Calculated properties

When WMoNi2P4 in P-6m2 is calculated with r²SCAN, the plasma frequency is 3.45 eV, the rms Fermi velocity ⟨v_F²⟩^(1/2) is 4.99 ×10⁵ m/s, the figure of merit ρ0λ is 21.1 ×10⁻¹⁶ Ω m², the lowest Drude plasma frequency is 3.38 eV, the maximum plasma energy ħω_p is 3.59 eV and the ρλ product along the best axis is 20.5 ×10⁻¹⁶ Ω m².
We ran r²SCAN on Zn2PdSr in R3m and found that its plasma frequency is 5.64 eV, its rms Fermi velocity ⟨v_F²⟩^(1/2) is 7.66 ×10⁵ m/s, its figure of merit ρ0λ is 13.0 ×10⁻¹⁶ Ω m², its lowest Drude plasma frequency is 3.27 eV, its maximum plasma energy ħω_p is 6.51 eV and its ρλ product along the best axis is 10.3 ×10⁻¹⁶ Ω m².
We ran r²SCAN on AuPd3B in C2/m and found that its plasma frequency is 5.88 eV, its rms Fermi velocity ⟨v_F²⟩^(1/2) is 7.78 ×10⁵ m/s, its figure of merit ρ0λ is 11.7 ×10⁻¹⁶ Ω m², its lowest Drude plasma frequency is 5.43 eV, its maximum plasma energy ħω_p is 6.30 eV and its ρλ product along the best axis is 10.5 ×10⁻¹⁶ Ω m².
We ran r²SCAN on Y4CPS2 in P2/m and found that its plasma frequency is 3.94 eV, its rms Fermi velocity ⟨v_F²⟩^(1/2) is 7.84 ×10⁵ m/s, its figure of merit ρ0λ is 25.1 ×10⁻¹⁶ Ω m², its lowest Drude plasma frequency is 3.71 eV, its maximum plasma energy ħω_p is 4.09 eV and its ρλ product along the best axis is 24.0 ×10⁻¹⁶ Ω m².
When BaGaBi in P63mc is calculated with r²SCAN+rVV10, the plasma frequency is 1.30 eV, the rms Fermi velocity ⟨v_F²⟩^(1/2) is 5.32 ×10⁵ m/s, the figure of merit ρ0λ is 157 ×10⁻¹⁶ Ω m², the lowest Drude plasma frequency is 0.96 eV, the maximum plasma energy ħω_p is 1.44 eV and the ρλ product along the best axis is 129 ×10⁻¹⁶ Ω m².
When CuFeYGe2 in I-4m2 is calculated with r²SCAN, the plasma frequency is 2.67 eV, the rms Fermi velocity ⟨v_F²⟩^(1/2) is 3.19 ×10⁵ m/s, the figure of merit ρ0λ is 23.6 ×10⁻¹⁶ Ω m², the lowest Drude plasma frequency is 2.52 eV, the maximum plasma energy ħω_p is 2.95 eV and the ρλ product along the best axis is 19.9 ×10⁻¹⁶ Ω m².
We ran r²SCAN on Zn3Ni7Y2 in P2/m and found that its plasma frequency is 3.27 eV, its rms Fermi velocity ⟨v_F²⟩^(1/2) is 3.30 ×10⁵ m/s, its figure of merit ρ0λ is 16.9 ×10⁻¹⁶ Ω m², its lowest Drude plasma frequency is 3.02 eV, its maximum plasma energy ħω_p is 3.55 eV and its ρλ product along the best axis is 13.7 ×10⁻¹⁶ Ω m².
We ran r²SCAN on Al2Ti5C3 in R-3m and found that its plasma frequency is 3.44 eV, its rms Fermi velocity ⟨v_F²⟩^(1/2) is 4.40 ×10⁵ m/s, its figure of merit ρ0λ is 19.1 ×10⁻¹⁶ Ω m², its lowest Drude plasma frequency is 1.50 eV, its maximum plasma energy ħω_p is 4.07 eV and its ρλ product along the best axis is 13.9 ×10⁻¹⁶ Ω m².
When AuPd5Sc2 in Pbam is calculated with r²SCAN, the plasma frequency is 3.92 eV, the rms Fermi velocity ⟨v_F²⟩^(1/2) is 6.49 ×10⁵ m/s, the figure of merit ρ0λ is 22.3 ×10⁻¹⁶ Ω m², the lowest Drude plasma frequency is 3.43 eV, the maximum plasma energy ħω_p is 4.20 eV and the ρλ product along the best axis is 20.0 ×10⁻¹⁶ Ω m².
We ran r²SCAN+rVV10 on Y2ZrSb3 in I4/mmm and found that its plasma frequency is 3.67 eV, its rms Fermi velocity ⟨v_F²⟩^(1/2) is 6.55 ×10⁵ m/s, its figure of merit ρ0λ is 24.2 ×10⁻¹⁶ Ω m², its lowest Drude plasma frequency is 3.61 eV, its maximum plasma energy ħω_p is 3.79 eV and its ρλ product along the best axis is 23.9 ×10⁻¹⁶ Ω m².
We ran r²SCAN+U on MnCoYBaO5 in Cm and found that its plasma frequency is 2.33 eV, its rms Fermi velocity ⟨v_F²⟩^(1/2) is 4.97 ×10⁵ m/s, its figure of merit ρ0λ is 46.7 ×10⁻¹⁶ Ω m², its lowest Drude plasma frequency is 0.07 eV, its maximum plasma energy ħω_p is 2.88 eV and its ρλ product along the best axis is 30.9 ×10⁻¹⁶ Ω m².
When ScTl in P4/mmm is calculated with r²SCAN, the plasma frequency is 4.48 eV, the rms Fermi velocity ⟨v_F²⟩^(1/2) is 5.48 ×10⁵ m/s, the figure of merit ρ0λ is 15.7 ×10⁻¹⁶ Ω m², the lowest Drude plasma frequency is 3.90 eV, the maximum plasma energy ħω_p is 4.75 eV and the ρλ product along the best axis is 13.8 ×10⁻¹⁶ Ω m².
We ran r²SCAN on Ta3AlC2 in P63/mmc and found that its plasma frequency is 1.74 eV, its rms Fermi velocity ⟨v_F²⟩^(1/2) is 4.83 ×10⁵ m/s, its figure of merit ρ0λ is 79.8 ×10⁻¹⁶ Ω m², its lowest Drude plasma frequency is 1.57 eV, its maximum plasma energy ħω_p is 1.83 eV and its ρλ product along the best axis is 74.2 ×10⁻¹⁶ Ω m².
We ran r²SCAN on Mn6MoTi5 in Immm and found that its plasma frequency is 4.66 eV, its rms Fermi velocity ⟨v_F²⟩^(1/2) is 3.86 ×10⁵ m/s, its figure of merit ρ0λ is 9.87 ×10⁻¹⁶ Ω m², its lowest Drude plasma frequency is 4.27 eV, its maximum plasma energy ħω_p is 5.16 eV and its ρλ product along the best axis is 8.13 ×10⁻¹⁶ Ω m².
When Ir2NbZrSr in I-4m2 is calculated with r²SCAN, the plasma frequency is 3.04 eV, the rms Fermi velocity ⟨v_F²⟩^(1/2) is 3.79 ×10⁵ m/s, the figure of merit ρ0λ is 21.1 ×10⁻¹⁶ Ω m², the lowest Drude plasma frequency is 3.00 eV, the maximum plasma energy ħω_p is 3.12 eV and the ρλ product along the best axis is 18.0 ×10⁻¹⁶ Ω m².
When Au2Tb5Sb in I4/mcm is calculated with r²SCAN, the plasma frequency is 2.29 eV, the rms Fermi velocity ⟨v_F²⟩^(1/2) is 2.60 ×10⁵ m/s, the figure of merit ρ0λ is 25.9 ×10⁻¹⁶ Ω m², the lowest Drude plasma frequency is 2.16 eV, the maximum plasma energy ħω_p is 2.55 eV and the ρλ product along the best axis is 22.4 ×10⁻¹⁶ Ω m².
When Ru2MnV in P4/mmm is calculated with r²SCAN, the plasma frequency is 4.38 eV, the rms Fermi velocity ⟨v_F²⟩^(1/2) is 4.51 ×10⁵ m/s, the figure of merit ρ0λ is 12.8 ×10⁻¹⁶ Ω m², the lowest Drude plasma frequency is 4.29 eV, the maximum plasma energy ħω_p is 4.58 eV and the ρλ product along the best axis is 11.9 ×10⁻¹⁶ Ω m².
We ran r²SCAN on InVTi2 in P4/mmm and found that its plasma frequency is 2.62 eV, its rms Fermi velocity ⟨v_F²⟩^(1/2) is 2.60 ×10⁵ m/s, its figure of merit ρ0λ is 20.8 ×10⁻¹⁶ Ω m², its lowest Drude plasma frequency is 1.14 eV, its maximum plasma energy ħω_p is 3.10 eV and its ρλ product along the best axis is 15.3 ×10⁻¹⁶ Ω m².
When Zn3Cu4 in I4/mmm is calculated with r²SCAN, the plasma frequency is 8.95 eV, the rms Fermi velocity ⟨v_F²⟩^(1/2) is 12.2 ×10⁵ m/s, the figure of merit ρ0λ is 7.67 ×10⁻¹⁶ Ω m², the lowest Drude plasma frequency is 8.89 eV, the maximum plasma energy ħω_p is 8.98 eV and the ρλ product along the best axis is 7.46 ×10⁻¹⁶ Ω m².
When SnAg2LaGe in I4mm is calculated with r²SCAN, the plasma frequency is 4.05 eV, the rms Fermi velocity ⟨v_F²⟩^(1/2) is 7.68 ×10⁵ m/s, the figure of merit ρ0λ is 23.9 ×10⁻¹⁶ Ω m², the lowest Drude plasma frequency is 3.66 eV, the maximum plasma energy ħω_p is 4.22 eV and the ρλ product along the best axis is 23.6 ×10⁻¹⁶ Ω m².
We ran r²SCAN on NbTi3C2As2 in P3m1 and found that its plasma frequency is 3.05 eV, its rms Fermi velocity ⟨v_F²⟩^(1/2) is 2.92 ×10⁵ m/s and its figure of merit ρ0λ is 16.7 ×10⁻¹⁶ Ω m².
We ran r²SCAN on TaCo4Au in F-43m and found that its plasma frequency is 2.97 eV, its rms Fermi velocity ⟨v_F²⟩^(1/2) is 2.15 ×10⁵ m/s, its figure of merit ρ0λ is 13.1 ×10⁻¹⁶ Ω m² and its spin polarization P of the electric current is -22 %.
We ran r²SCAN on Sn3O13P3 in P21/m and found that its plasma frequency is 1.62 eV, its rms Fermi velocity ⟨v_F²⟩^(1/2) is 4.23 ×10⁵ m/s, its figure of merit ρ0λ is 78.9 ×10⁻¹⁶ Ω m², its lowest Drude plasma frequency is 0.23 eV, its maximum plasma energy ħω_p is 2.76 eV and its ρλ product along the best axis is 27.2 ×10⁻¹⁶ Ω m².
We ran r²SCAN on Mg2Fe12P7 in Pm and found that its plasma frequency is 1.21 eV, its rms Fermi velocity ⟨v_F²⟩^(1/2) is 1.29 ×10⁵ m/s, its figure of merit ρ0λ is 47.2 ×10⁻¹⁶ Ω m², its lowest Drude plasma frequency is 0.94 eV, its maximum plasma energy ħω_p is 1.47 eV and its ρλ product along the best axis is 34.0 ×10⁻¹⁶ Ω m².
We ran r²SCAN+rVV10 on NiTa2Te5 in Cmcm and found that its plasma frequency is 1.02 eV, its rms Fermi velocity ⟨v_F²⟩^(1/2) is 2.29 ×10⁵ m/s, its figure of merit ρ0λ is 127 ×10⁻¹⁶ Ω m², its lowest Drude plasma frequency is 0.30 eV, its maximum plasma energy ħω_p is 1.63 eV and its ρλ product along the best axis is 54.2 ×10⁻¹⁶ Ω m².
We ran r²SCAN on Zn2Pd4Sr3 in C2/m and found that its plasma frequency is 4.21 eV, its rms Fermi velocity ⟨v_F²⟩^(1/2) is 6.01 ×10⁵ m/s, its figure of merit ρ0λ is 17.9 ×10⁻¹⁶ Ω m², its lowest Drude plasma frequency is 3.35 eV, its maximum plasma energy ħω_p is 5.07 eV and its ρλ product along the best axis is 13.7 ×10⁻¹⁶ Ω m².
We ran r²SCAN+U on Mn6Mg4BaO15 in Im-3m and found that its plasma frequency is 1.82 eV, its rms Fermi velocity ⟨v_F²⟩^(1/2) is 4.76 ×10⁵ m/s, its figure of merit ρ0λ is 71.6 ×10⁻¹⁶ Ω m² and its spin polarization P of the electric current is 100 %.
We ran r²SCAN on Ta4NbMo3 in Pmmm and found that its plasma frequency is 6.73 eV, its rms Fermi velocity ⟨v_F²⟩^(1/2) is 5.61 ×10⁵ m/s, its figure of merit ρ0λ is 6.85 ×10⁻¹⁶ Ω m², its lowest Drude plasma frequency is 5.88 eV, its maximum plasma energy ħω_p is 7.75 eV and its ρλ product along the best axis is 5.21 ×10⁻¹⁶ Ω m².
When Cr2DyGe2 in I4/mmm is calculated with r²SCAN, the plasma frequency is 3.17 eV, the rms Fermi velocity ⟨v_F²⟩^(1/2) is 4.03 ×10⁵ m/s, the figure of merit ρ0λ is 21.4 ×10⁻¹⁶ Ω m², the lowest Drude plasma frequency is 2.74 eV, the maximum plasma energy ħω_p is 3.37 eV and the ρλ product along the best axis is 19.7 ×10⁻¹⁶ Ω m².
We ran r²SCAN on FeMn22C6 in Fm-3m and found that its plasma frequency is 0.78 eV, its rms Fermi velocity ⟨v_F²⟩^(1/2) is 0.67 ×10⁵ m/s, its figure of merit ρ0λ is 59.2 ×10⁻¹⁶ Ω m² and its spin polarization P of the electric current is 9 %.
We ran r²SCAN on Ir5NiNb2 in Amm2 and found that its plasma frequency is 3.71 eV, its rms Fermi velocity ⟨v_F²⟩^(1/2) is 3.81 ×10⁵ m/s, its figure of merit ρ0λ is 15.8 ×10⁻¹⁶ Ω m², its lowest Drude plasma frequency is 3.27 eV, its maximum plasma energy ħω_p is 4.11 eV and its ρλ product along the best axis is 13.2 ×10⁻¹⁶ Ω m².
We ran r²SCAN+rVV10 on PdFrPo in C2/m and found that its plasma frequency is 2.88 eV, its rms Fermi velocity ⟨v_F²⟩^(1/2) is 5.85 ×10⁵ m/s, its figure of merit ρ0λ is 35.1 ×10⁻¹⁶ Ω m², its lowest Drude plasma frequency is 0.33 eV, its maximum plasma energy ħω_p is 3.85 eV and its ρλ product along the best axis is 20.2 ×10⁻¹⁶ Ω m².